Simulation summary

Calculations on Rh2InSi in P4/mmm with r2SCAN meta-GGA yield an electric field gradient Vzz at Si of -1.09 ×10²¹ V/m² and a (Vxx − Vyy)/Vzz at the Si site of 0.00. With r2SCAN meta-GGA, we obtain for N4 Ti6 Zn1 in Cmcm, no. 63 an electric field gradient Vzz at Zn of 2.62 ×10²¹ V/m², a (Vxx − Vyy)/Vzz at the Zn site of 0.00, a magnitude of the Zn quadrupole coupling constant of 7.74 MHz and a highest nuclear quadrupole resonance frequency of zinc of 2.32 MHz. Calculations on Co1 Ir1 Ni4 Rh2 in P2/m, no. 10 with r2SCAN meta-GGA yield an electric field gradient Vzz at Co of 3.17 ×10²¹ V/m², a magnitude of the Co quadrupole coupling constant of 32.2 MHz and a highest nuclear quadrupole resonance frequency of cobalt of 6.87 MHz. With r²SCAN+rVV10, we obtain for RbCeAgS3 in Cmcm an electric field gradient Vzz at Ce of 7.73 ×10²¹ V/m² and a (Vxx − Vyy)/Vzz at the Ce site of 0.91. With r2SCAN meta-GGA, we obtain for Ni1 Ti2 V2 in I4/mmm, no. 139 an electric field gradient Vzz at Ti of -0.78 ×10²¹ V/m², a (Vxx − Vyy)/Vzz at the Ti site of 0.11, a magnitude of the Ti quadrupole coupling constant of 4.63 MHz, a highest nuclear quadrupole resonance frequency of titanium of 0.991 MHz, an electric field gradient Vzz at V of 2.64 ×10²¹ V/m² and a (Vxx − Vyy)/Vzz at the V site of 0.04. With r2SCAN meta-GGA, we obtain for Ag3 Ga3 Sr1 in R-3m, no. 166 an electric field gradient Vzz at Ga of -2.59 ×10²¹ V/m², a (Vxx − Vyy)/Vzz at the Ga site of 0.82, a magnitude of the Ga quadrupole coupling constant of 10.7 MHz and a highest nuclear quadrupole resonance frequency of gallium of 5.92 MHz. With r²SCAN+rVV10, we obtain for O15 P5 Sb1 in P21/m, no. 11 an electric field gradient Vzz at Sb of -17.3 ×10²¹ V/m², a (Vxx − Vyy)/Vzz at the Sb site of 0.31, a magnitude of the Sb quadrupole coupling constant of 227 MHz and a highest nuclear quadrupole resonance frequency of antimony of 66.8 MHz. Calculations on Bi2 Ca1 Cu2 O4 Se2 in I4/mmm, no. 139 with r²SCAN+rVV10 yield an electric field gradient Vzz at O of -8.21 ×10²¹ V/m², a (Vxx − Vyy)/Vzz at the O site of 0.97, a magnitude of the O quadrupole coupling constant of 5.08 MHz, a highest nuclear quadrupole resonance frequency of oxygen of 1.35 MHz, an electric field gradient Vzz at Se of -11.8 ×10²¹ V/m² and a (Vxx − Vyy)/Vzz at the Se site of 0.00. Calculations on La2PtZn4Ge3 in P-4m2 with r2SCAN meta-GGA yield an electric field gradient Vzz at La of -5.98 ×10²¹ V/m², a (Vxx − Vyy)/Vzz at the La site of 0.25, a magnitude of the La quadrupole coupling constant of 29.8 MHz and a highest nuclear quadrupole resonance frequency of lanthanum of 6.34 MHz. With r²SCAN+rVV10, we obtain for Bi2 Ca1 In2 in Cmcm, no. 63 an electric field gradient Vzz at Ca of 1.05 ×10²¹ V/m², a (Vxx − Vyy)/Vzz at the Ca site of 0.05, a magnitude of the Ca quadrupole coupling constant of 1.04 MHz and a highest nuclear quadrupole resonance frequency of calcium of 0.222 MHz. With r2SCAN meta-GGA, we obtain for La2Pt6GaB in I4mm an electric field gradient Vzz at La of 2.38 ×10²¹ V/m², a magnitude of the La quadrupole coupling constant of 11.9 MHz, a highest nuclear quadrupole resonance frequency of lanthanum of 2.54 MHz, an electric field gradient Vzz at Ga of -4.31 ×10²¹ V/m² and a (Vxx − Vyy)/Vzz at the Ga site of 0.00. Calculations on Ir5 Si2 Y1 in Immm, no. 71 with r2SCAN meta-GGA yield an electric field gradient Vzz at Y of 4.88 ×10²¹ V/m², a (Vxx − Vyy)/Vzz at the Y site of 0.39, an electric field gradient Vzz at Si of 3.70 ×10²¹ V/m² and a (Vxx − Vyy)/Vzz at the Si site of 0.61.